Calculated properties

Q: What does DFT (r2SCAN) give for monoclinic Ag3IrF8 (C2)?
A: The density is 6.25 g/cm³.

Task: estimate the r²SCAN+rVV10 result for glassy 79.3ZnO·11.5In2O3·3.4Ga2O3·5.7SiO2 (remark: a learned potential made the glass).
Answer: density 5.65 g/cm³

Q: What does r²SCAN+D4 give for trigonal LiAg3Se2 (P-3m1)?
A: The density is 6.35 g/cm³, the energy above competing phases is 87 meV/atom and the states at Fermi level is 0.01 per eV per atom.

Q: What does DFT (r2SCAN) give for orthorhombic Li5TlCl8 (Cmmm)?
A: The density is 3.06 g/cm³, the energy above competing phases is 6 meV/atom and the cohesive energy is 3.18 eV/atom.

Q: What does HSE06+D3 give for rhombohedral Dy2GeI2 (R-3m)?
A: The density is 7.08 g/cm³ and the energy above competing phases is -40 meV/atom.

Task: estimate the DFT (r2SCAN) result for monoclinic Sc2Zr2C3 (C2/m).
Answer: density 4.88 g/cm³, energy above competing phases 24 meV/atom, cohesive energy 6.84 eV/atom and states at Fermi level 0.33 per eV per atom

Q: What does DFT (r2SCAN) give for triclinic Be8Hg2Po7Te3 (P1)?
A: The density is 7.24 g/cm³ and the cohesive energy is 2.85 eV/atom.

Q: What does r²SCAN+rVV10 give for orthorhombic Ca4N2S (Pnma)?
A: The density is 2.85 g/cm³, the energy above competing phases is -44 meV/atom and the cohesive energy is 4.54 eV/atom.

Task: estimate the r²SCAN+D3(BJ) result for C6Br4F8N2O6 (P-1).
Answer: density 2.592 g/cm³, mean distance to the nearest neighbour 1.404 Å, lattice constant a 6.094 Å, lattice constant b 7.943 Å, lattice constant c 9.926 Å and mean distance from the Br site to its first shell of neighbours 1.970 Å

Task: estimate the r²SCAN+rVV10 result for orthorhombic Sn3CdO4 (Amm2).
Answer: density 6.598 g/cm³, mean distance to the nearest neighbour 2.163 Å, lattice constant a 3.865 Å, lattice constant b 7.466 Å, lattice constant c 9.290 Å and mean distance from the Cd site to its 4 nearest neighbours 2.257 Å

Q: What does a learned potential give for amorphous Ge18Si17Se65?
A: The density is 3.546 g/cm³, the number density is 30.865 atoms/nm³ and the mean coordination is 2.686.

Q: What does r²SCAN+rVV10 give for glassy Ga17Te28Se55 (remark: a learned potential made the glass)?
A: The density is 4.94 g/cm³.